amorphous La62Hf38 oxynitride with 35% N
functional: r2SCAN+rVV10
remark: a learned potential made the glass; this method failed its lab check; its conductivities tend to be low
Allen-Feldman thermal conductivity at 300 K: 0.705 W/(m K)
thermal diffusivity at 300 K: 0.343 mm²/s

Al–Y–Si–Hf–O–N glass (17.9 at.% Al, 9.6 at.% Y, 7.6 at.% Si, 4.8 at.% Hf, 48.7 at.% O and 11.4 at.% N)
functional: r2SCAN+rVV10
remark: a learned potential made the glass; this method failed its lab check; its conductivities tend to be low
Allen-Feldman thermal conductivity at 300 K: 0.901 W/(m K)
thermal diffusivity at 300 K: 0.397 mm²/s

GeTeSe glass (atomic ratio Ge:Te:Se = 50:19:31)
functional: r2SCAN+rVV10
remark: a learned potential made the glass; this method failed its lab check; its conductivities tend to be low
Allen-Feldman thermal conductivity at 300 K: 0.191 W/(m K)
thermal diffusivity at 300 K: 0.133 mm²/s

amorphous Hf83Ta17 oxide
functional: r2SCAN+rVV10
remark: a learned potential made the glass; this method failed its lab check; its conductivities tend to be low
Allen-Feldman thermal conductivity at 300 K: 0.814 W/(m K)
thermal diffusivity at 300 K: 0.325 mm²/s

Si–Ba–Al–O–N glass (28.4 at.% Si, 5.2 at.% Ba, 3.7 at.% Al, 52.6 at.% O and 10 at.% N)
functional: r2SCAN+rVV10
remark: a learned potential made the glass; this method failed its lab check; its conductivities tend to be low
Allen-Feldman thermal conductivity at 300 K: 0.794 W/(m K)
thermal diffusivity at 300 K: 0.448 mm²/s

SiC$_{0.37}$ glass (mass density 2.321 g cm⁻³)
functional: r2SCAN+rVV10
remark: a learned potential made the glass; this method failed its lab check; its conductivities tend to be low
Allen-Feldman thermal conductivity at 300 K: 0.736 W/(m K)
thermal diffusivity at 300 K: 0.423 mm²/s

GeSiTeSe glass (atomic ratio Ge:Si:Te:Se = 7:9:62:22)
functional: r2SCAN+rVV10
remark: a learned potential made the glass; this method failed its lab check; its conductivities tend to be low
Allen-Feldman thermal conductivity at 300 K: 0.122 W/(m K)
thermal diffusivity at 300 K: 0.107 mm²/s

Sn$_{23}$In$_{9.9}$Ga$_{2.5}$O$_{64.6}$ glass
functional: r2SCAN+rVV10
remark: a learned potential made the glass; this method failed its lab check; its conductivities tend to be low
Allen-Feldman thermal conductivity at 300 K: 0.815 W/(m K)
thermal diffusivity at 300 K: 0.332 mm²/s